{"formula": "TlAgBi2SnSe5", "sg": "R3m", "xc": "HSE06 hybrid DFT", "remark": "without spin-orbit coupling", "calculated electronic band gap [eV]": 0.31}
{"formula": "HfS", "sg": "I41md", "case": "(110) surface, 11.9 Å film", "xc": "r2SCAN meta-GGA", "E_surf [J/m^2]": 1.72}